tetragonal MoFe₂Ni (I-4m2); r2SCAN; reflectivity (450 nm) 64 %; reflectivity (550 nm) 59 %; reflectivity (633 nm) 58 %; reflectivity (650 nm) 58 %
Y3Mg3Cu2Au (P-62m); r2SCAN; reflectivity (450 nm) 53 %; reflectivity (550 nm) 69 %; reflectivity (633 nm) 64 %; reflectivity (650 nm) 63 %
tetragonal Ag₆ZnIn₂ (P4₂/mnm); r2SCAN; reflectivity (450 nm) 67 %; reflectivity (550 nm) 74 %; reflectivity (633 nm) 80 %; reflectivity (650 nm) 81 %
Pd3BiSb2 (Cmcm); r2SCAN; reflectivity (450 nm) 58 %; reflectivity (550 nm) 69 %; reflectivity (633 nm) 75 %; reflectivity (650 nm) 77 %
monoclinic Rh₄Si₃Sb (Pm); r2SCAN; reflectivity (450 nm) 50 %; reflectivity (550 nm) 49 %; reflectivity (633 nm) 48 %; reflectivity (650 nm) 47 %
rhombohedral Hf₂AsS₂ (R-3m); r²SCAN+rVV10; reflectivity (450 nm) 27 %; reflectivity (550 nm) 25 %; reflectivity (633 nm) 33 %; reflectivity (650 nm) 34 %
orthorhombic PdSbS (Pca2₁); r2SCAN; reflectivity (450 nm) 44 %; reflectivity (550 nm) 48 %; reflectivity (633 nm) 49 %; reflectivity (650 nm) 49 %
monoclinic Ba₂Mg₆Al (C2/m); r2SCAN; reflectivity (450 nm) 64 %; reflectivity (550 nm) 65 %; reflectivity (633 nm) 65 %; reflectivity (650 nm) 65 %
tetragonal ordered Zr₀.₇₅Ti₀.₂₅Au (P4mm); r2SCAN; reflectivity (450 nm) 54 %; reflectivity (550 nm) 54 %; reflectivity (633 nm) 56 %; reflectivity (650 nm) 55 %
tetragonal YRuSb₂ (P4/nmm); r2SCAN; reflectivity (450 nm) 48 %; reflectivity (550 nm) 52 %; reflectivity (633 nm) 56 %; reflectivity (650 nm) 57 %
hexagonal ZrNb₆Sn₆ (P6/mmm); r2SCAN; reflectivity (450 nm) 47 %; reflectivity (550 nm) 51 %; reflectivity (633 nm) 54 %; reflectivity (650 nm) 54 %
rhombohedral BaSn₂P₂ (R-3m); r²SCAN+rVV10; reflectivity (450 nm) 48 %; reflectivity (550 nm) 48 %; reflectivity (633 nm) 46 %; reflectivity (650 nm) 46 %